Fe5 W3 [R32, No. 155] was studied in DFT-HSE06 (remark: without LO-TO splitting), where its highest Γ-point phonon frequency equals 307 cm^-1. C13H12ClNO3S [P-1] was studied in r2SCAN+rVV10, where its formation enthalpy equals -0.19 eV/atom. F6 Ge1 Zr1 [Fm-3m, No. 225] was studied in DFT-r2SCAN, where its shear modulus equals 17.6 GPa, its E equals 48.4 GPa, its Poisson's ratio (μ) equals 0.37, its density ρ equals 3.00 g/cm^3, its bulk modulus −V(∂P/∂V) equals 64.0 GPa and its universal anisotropy equals 8.7. Within DFT-HSE06, LiSr2Nb3O10 [C2] is found to have a computed electronic band gap of 2.96 eV. Within r2SCAN+rVV10, C12H22N4O2 [Fdd2, No. 43] is found to have a C 2p orbital occupancy per atom of 2.7, a DOS-weighted average of E − E_VBM over occupied C 2p states of -5.79 eV, a H 1s orbital occupancy per atom of 0.7, a DOS-weighted average of E − E_VBM over occupied H 1s states of -5.63 eV, an O 2p orbital occupancy per atom of 4.7 and a DOS-weighted average of E − E_VBM over occupied O 2p states of -4.29 eV. Within r2SCAN+rVV10, Bi2 In3 Sr2 [C2/m, No. 12] is found to have a worst-axis resistivity scaling figure of merit ρ0 × λ of 53.4 ×10⁻¹⁶ Ω m². Cr5 Pb1 Se8 [C2/m, No. 12] was studied in DFT-r2SCAN, where its minimum chromium–selenium bond distance d_min equals 2.48 Å and its minimum lead–selenium bond distance d_min equals 3.06 Å. Within PET-OMAD-S+D3(BJ) (machine-learned potential), Al5As2Sb3 [I-4m2] (+2% biaxial strain in the (001) plane) is found to have a lattice thermal conductivity (κxx + κyy + κzz)/3 at 300 K of 24.74 W m⁻¹ K⁻¹, a κL (⊥ c, 300 K) of 28.45 W m⁻¹ K⁻¹ and an average κL at 300 K (isotopically pure) of 25.05 W m⁻¹ K⁻¹.